DFT results

* Ti2Ir2BiSb (space group P-4m2), on the lattice of Hf2Ir2BiSb: hybrid DFT (HSE06) average nearest-neighbor distance ⟨d$_{NN}$⟩ 2.736 Å, avg. NN distance at the Ti site (4 neighbors) 2.746 Å
* CaZnOTe (space group P6$_{3}$mc, no. 186), using the SrZnOTe cell parameters: DFT (PBEsol) average nearest-neighbor distance ⟨d$_{NN}$⟩ 2.231 Å, avg. NN distance at the Ca site (3 neighbors) 2.430 Å
* HgSn$_{4}$SeTe$_{4}$ (space group I4mm, no. 107), using the PbSn$_{4}$SeTe$_{4}$ cell parameters: DFT (r2SCAN) average nearest-neighbor distance ⟨d$_{NN}$⟩ 3.004 Å, avg. NN distance at the Hg site (6 neighbors) 3.215 Å
* Ti$_{2}$Sn$_{3}$S$_{7}$Se$_{3}$ (space group P3m1, no. 156), under uniaxial strain of -1.5% in the [11-20] direction: rVV10 (remark: doubtful: the cells may differ in a second way, such as a distortion that only some of them made, so their differences needn't come from the stated change) average nearest-neighbor distance ⟨d$_{NN}$⟩ 2.560 Å, minimum first-shell distance around S 2.432 Å
* InAl$_{3}$AsSb$_{3}$ (space group R3m, no. 160), using the InAl$_{3}$PSb$_{3}$ cell parameters: DFT (r2SCAN) average nearest-neighbor distance ⟨d$_{NN}$⟩ 2.595 Å, avg. NN distance at the As site (4 neighbors) 2.590 Å
* Ag5Zn3 (space group Cmmm), on the lattice of Pt5Zn3: DFT (PBEsol) average nearest-neighbor distance ⟨d$_{NN}$⟩ 2.655 Å, avg. NN distance at the Ag site (12 neighbors) 2.732 Å